Simulation summary

At the B3LYP level, goslarite (ZnSO4·7H2O) shows a unit cell volume of 1009 Å³ and a number of formula units Z of 4. According to PBE, Al3GaN4 (P3m1) has a unit cell volume (8 atoms) of 87.51 Å³.